Simulation summary

[PBEsol] VAu8 [I4/mmm, tetragonal] (remark: not the ground state): volume = 17 Å³/atom
[r²SCAN+rVV10] TiNb5 [P-3m1]: volume = 18 Å³/atom
[r²SCAN+rVV10] RbKLi2O2 [P4/nmm, tetragonal]: volume = 14 Å³/atom
[r²SCAN] AlB2 [Cmcm, orthorhombic]: volume = 10 Å³/atom